Within rev-vdW-DF2, Tl₂Hg₃S₄ [C2/c] is found to have a unit cell volume of 945.7 Å³ and a number of formula units Z of 4.
TaZr₂C₃ [P4/nmm] was studied in PET-OMat-S (machine-learned potential), where its unit cell volume (Z = 2) equals 148.7 Å³.
Within PET-MAD-S 1.6 (machine-learned potential), TiTaNb₂N₄ [P3m1] is found to have a unit cell volume of 84.69 Å³ and a number of atoms in the cell of 8.
Within HSE06, MgHgTe₂ [P3m1] is found to have a unit cell volume of 276.7 Å³, a number of atoms in the cell of 8 and a volume per atom of 34.58 Å³.
Within r²SCAN, Mg₃Ta₆O₁₁ [P3̄m1] is found to have a unit cell volume of 236.2 Å³, a number of formula units Z of 1 and a volume per atom of 11.81 Å³.
Within r2SCAN+U, Fe₂P₂O₇ [P1̄] is found to have a unit cell volume of 123.3 Å³ and a number of formula units Z of 1.
Within r²SCAN, MnCu3 [I4/mmm] is found to have a unit cell volume (16 atoms) of 197.6 Å³.
CrAl₃ [I4/mmm] was studied in PBEsol, where its unit cell volume equals 113.1 Å³ and its number of atoms in the cell equals 8.